CoNi(010) slab [#62] by PBEsol -> surface energy 2.45 J/m2
NiRuW2(100) slab [#139], 3.8 Å film by r2SCAN+rVV10 -> surface energy 3.48 J/m2
Ni4Si(110) slab [#87], no spin by r²SCAN -> surface energy 2.45 J/m2
ordered NaBa1.5Sr1.5CaB3N6(101) slab [#2] by r²SCAN (remark: may be polar) -> surface energy 1.14 J/m2
Y3CuSnS7 [P63], (11-20) surface, ending in half a plane of Cu2Sn2S2 over YS2 by r²SCAN -> surface energy 0.83 J/m2
CuGeRh2(111) slab [#225], top layer half a layer of Cu, then Rh by r²SCAN -> surface energy 2.02 J/m2
orthorhombic dibismuth triselenide(100) slab [#62], top layer Se, then Bi by r2SCAN+rVV10 -> surface energy 0.26 J/m2
CaGa2Mg(110) slab [#225], 12.2 Å film by SG4 (remark: doubtful: it includes the strain energy of another functional's geometry) -> surface energy 0.78 J/m2
ordered LiGaTe0.5Se1.5(20-1) slab [#5] by r²SCAN -> surface energy 0.43 J/m2
YBiO4 [C2/c], (010) surface, 5.5 Å film by MACE-MPA-0+D3(BJ) (machine-learned potential) -> surface energy 1.41 J/m2
ε1-tricopper germanide(011) slab by r²SCAN -> surface energy 1.11 J/m2
Al4Ga2PdY(001) slab [#123], top layer half a layer of Y, then Ga by r²SCAN -> surface energy 1.13 J/m2